Simulation summary

DFT (r2SCAN) gives La4Sn3 [I-43d] a cell volume of 955.6 Å³ and a number of atoms in the cell of 28.